Calculated properties

At the r2SCAN+U level, Mn3(AsO4)2 (space group P21/c) shows a total spin moment of 5.00 μB/formula unit.

At the r2SCAN+rVV10 level, NbReS4 (space group P-6m2) shows a total magnetic moment of 0.49 μB/formula unit.

According to r2SCAN+rVV10, ZnSmPO (space group R-3m) (remark: 4f moments left out) has a magnetic moment of 0.00 μB/formula unit.

According to r2SCAN+U, Cr3O5 (space group C2/c) has a magnetic moment of 8.0 μB per formula unit.